Task: estimate the r2SCAN+rVV10 result for the GaGeTe/BiI3 vdW heterojunction.
Answer: binding energy Eb 10.38 meV/Å², d_int 3.833 Å and potential step due to the interface dipole -0.002 eV

Q: What does MGGAC give for Mg2Cd3ZnSe6 in C222?
A: The harmonic mean of the directional hole effective masses is 0.479 m0.

Q: What does r2SCAN+rVV10 give for triclinic C14H18N12NiO8 in P-1, #2?
A: The energy offset ΔE to the next same-spin valence band is 0.16 eV and the magnitude of the VBM offset between spin channels is 0.30 eV.

Q: What does r2SCAN+U and HSE06 give for CoSiO3 in Pbca?
A: The high-frequency relative permittivity is 3.19, the ionic permittivity is 4.57, the optical index n is 1.79, the double refraction is 0.015, the reflectivity below the band gap is 0.080 and the clamped-ion polarisability is 5.36 Å³ per formula unit.

Q: What does r2SCAN+U shifted to the HSE06 gap give for rhombohedral Ni2Fe3CrP6O24 in R3, #146?
A: The refractive index extrapolated to infinite wavelength is 2.36, the high-frequency relative permittivity is 5.57, the refractive index n (λ = 589 nm) is 1.45, the double refraction at long wavelengths is 0.241, the 589 nm birefringence is 0.302 and the direct absorption onset at α = 1 μm⁻¹ is 1.09 eV.

Task: estimate the HSE06 + spin-orbit coupling result for holes in SrCuNb2O6F in I-4m2 (remark: The holes are so heavy that they may hop rather than move in bands, which the calculation assumes).
Answer: peak relaxation-time-normalized power factor at 300 K 6.0 ×10¹⁰ W/(m K² s), peak relaxation-time-normalized power factor at 600 K 8.0 ×10¹⁰ W/(m K² s) and peak relaxation-time-normalized power factor at 900 K 8.0 ×10¹⁰ W/(m K² s)

Task: estimate the r2SCAN meta-GGA result for monoclinic Sn2Nb8Ge in C2/m, #12.
Answer: avg. Bader charge (Nb) 0.31 e, avg. Bader charge (Sn) -0.75 e and avg. Bader charge (Ge) -1.01 e

Task: estimate the PBEsol+SOC result for rhombohedral SrRaSTe in R3m, #160 (uniaxially strained by +3% along [0001]).
Answer: computed minimum direct energy gap 1.714 eV